Computed values

At the r²SCAN level, monoclinic VThO4Cl (space group C2/m) shows a volume of the unit cell (Z = 4) of 489.2 Å³. At the BEEF-vdW level, Pb2CdSnSe4 (space group R-3m) shows a volume of the unit cell (hexagonal axes) of 687.6 Å³ and a number of formula units Z of 3. According to GGA-PBEsol, cubic ZrTiSrSnO6 (space group F-43m) has a volume of the unit cell of 516.7 Å³ and a number of formula units Z of 4. According to r²SCAN, monoclinic Pb2CGe (space group Cm) has a volume of the unit cell of 585.5 Å³, a number of formula units Z of 6 and a volume per atom of 24.40 Å³. At the HSE level, tetragonal BeB2O4 (space group I-42d) shows a volume of the unit cell of 182.3 Å³, a number of formula units Z of 4 and a volume per atom of 6.510 Å³. According to r²SCAN, Cs2K2Zn4Sb3P (space group Cm) has a volume of the unit cell of 767.6 Å³ and a number of formula units Z of 2. According to r2SCAN+rVV10, BaZn3Al2 (space group Cmcm) has a volume of the unit cell (24 atoms) of 485.0 Å³. At the vdW-DF3-opt2 level, CaGeTe2 (space group P4/mmm) shows a volume of the unit cell of 116.8 Å³ and a number of atoms in the cell of 4. According to r²SCAN, rhombohedral La2PTe (space group R-3m) has a volume of the unit cell (hexagonal axes, 12 atoms) of 370.7 Å³. According to r2SCAN+rVV10, monoclinic In2SiF6 (space group C2/m) has a volume of the unit cell of 269.6 Å³, a number of formula units Z of 2 and a volume per atom of 14.98 Å³. At the GGA-PBE level, rutile SnO2 (space group P42/mnm) shows a volume of the unit cell of 75.52 Å³, a number of formula units Z of 2 and a volume per atom of 12.59 Å³. At the GGA-PBEsol level, Cu2TlGaSe4 (space group I-4) shows a volume of the unit cell of 372.8 Å³ and a number of formula units Z of 2. At the r²SCAN level, MgBeSn2P4 (space group I-4) shows a volume of the unit cell (16 atoms) of 357.3 Å³. According to EAM (force field), tetragonal Ni4Ta3 (space group I4/mmm) (remark: doubtful: it relaxed to a cell whose proportions differ from the given one's by over 8%) has a volume of the unit cell (14 atoms) of 189.5 Å³ and a volume per atom of 13.54 Å³. According to r²SCAN, defect chalcopyrite cadmium aluminum selenide has a volume of the unit cell (14 atoms) of 364.8 Å³. At the r2SCAN+rVV10 level, orthorhombic Bi2PdBa (space group Cmcm) shows a volume of the unit cell (16 atoms) of 488.5 Å³. At the r2SCAN+rVV10 level, rhombohedral Zn3RbCs2H9 (space group R-3m) shows a volume of the unit cell (hexagonal axes) of 630.5 Å³ and a number of atoms in the cell of 45. According to rev-vdW-DF2, tetragonal OsNCl3 (space group P42nm) has a volume of the unit cell (20 atoms) of 432.6 Å³. At the LDA+U level, tetragonal GaInCu2Se4 (space group I-4) shows a volume of the unit cell of 367.1 Å³, a number of formula units Z of 2 and a volume per atom of 22.94 Å³. At the r2SCANh level, monoclinic InSb2S4Cl (space group C2/m) shows a volume of the unit cell (Z = 4) of 806.7 Å³ and a volume per atom of 25.21 Å³. At the PET-OMat-S (machine-learned potential) level, orthorhombic FeLi2O3 (space group Cmc21) shows a volume of the unit cell of 267.3 Å³ and a number of formula units Z of 4. At the r²SCAN level, monoclinic GaScSrBaO5 (space group C2) shows a volume of the unit cell of 531.4 Å³ and a number of formula units Z of 4. According to PET-MAD-S 1.6 (machine-learned potential), cubic AlRh2Nb (space group Fm-3m) has a volume of the unit cell (16 atoms) of 239.6 Å³. At the PET-OMAD-S (machine-learned potential) level, orthorhombic Nb3HfCN2 (space group Imm2) shows a volume of the unit cell of 171.2 Å³, a number of formula units Z of 2 and a volume per atom of 12.23 Å³.